tetragonal Sc2CoIn (space group P4/mmm) by WC -> total magnetization per formula unit 0.72 μ_B
monoclinic Ca2CoPt3 (space group C2/m) by optB88-vdW -> magnetic moment 0.00 μB/formula unit
monoclinic Rb2LaLuO4 (space group P2/m) by r²SCAN -> total magnetic moment 0.00 μB per formula unit
hexagonal Ti5Sb3 (space group P63/mcm) by r²SCAN -> net moment per formula unit 1.70 μB
L21 FeCo2Ga by LDA -> net moment 4.85 μB/formula unit
Y4ZnTe3 (space group Cmcm) by r2SCAN+rVV10 -> net moment 0.60 μB/formula unit
monoclinic TbSc4S5 (space group C2/m) by r²SCAN (remark: 4f moments left out) -> net moment 0.00 μB/formula unit
monoclinic HfZr2VN4 (space group C2) by GGA-PBEsol (remark: another spin order may be lower) -> total magnetic moment per formula unit 1.11 μB